DFT results

HgI₄In₂Sn [C2/m]
functional: DFT (r2SCAN)
unit-cell volume: 617.0 Å³
number of atoms in the cell: 16
volume per atom: 38.56 Å³

trigonal BaSi₂ [P-3m1]
functional: DFT (r2SCAN)
unit-cell volume (3 atoms): 76.67 Å³

zinc-blende AlAs [F-43m]
functional: CHGNet 0.3.0 (machine-learned potential)
unit-cell volume: 188.5 Å³
number of formula units Z: 4

F₉K₈O₆Ta₂Tl₃ [I4mm]
functional: DFT (r2SCAN)
unit-cell volume (56 atoms): 1015 Å³

Cu₃GaS₄ [P222₁]
functional: DFT (r2SCAN)
unit-cell volume (Z = 2): 286.7 Å³
volume per atom: 17.92 Å³

O₂SnZn [P4mm]
functional: rev-vdW-DF2
unit-cell volume (Z = 1): 69.05 Å³
volume per atom: 17.26 Å³

AgAs₂Mn₅ [P2/c]
functional: r²SCAN+rVV10
unit-cell volume: 977.3 Å³
number of formula units Z: 8

IrO₁₂Sc₆ [R-3]
functional: DFT (r2SCAN)
unit-cell volume (hexagonal axes, Z = 3): 644.7 Å³
volume per atom: 11.31 Å³

CuNi₅P [P4/mmm]
functional: DFT (r2SCAN)
unit-cell volume (7 atoms): 77.53 Å³

BiSbSe₃ [R3m]
functional: MACE-MPA-0+D3(BJ) (machine-learned potential)
unit-cell volume (hexagonal axes): 409.3 Å³
number of formula units Z: 3

NbS₄W [Pmmn]
functional: r²SCAN+D4
unit-cell volume (Z = 2): 227.9 Å³
volume per atom: 18.99 Å³

AlO₄W [P2₁/c]
functional: DFT-PBEsol
unit-cell volume (12 atoms): 121.8 Å³
volume per atom: 10.15 Å³

B2 MgLa [Pm-3m]
functional: DFT (r2SCAN)
unit-cell volume: 63.24 Å³
number of atoms in the cell: 2

CuGaHf [P6₃/mmc]
functional: MS2
unit-cell volume (6 atoms): 93.90 Å³

stannite-type Ag₂GeS₄Zn
functional: hybrid DFT (HSE06)
unit-cell volume: 348.2 Å³
number of atoms in the cell: 16
volume per atom: 21.76 Å³

Br₄Cs₆O [R-3c]
functional: DFT (r2SCAN)
unit-cell volume (hexagonal axes): 2870 Å³
number of atoms in the cell: 66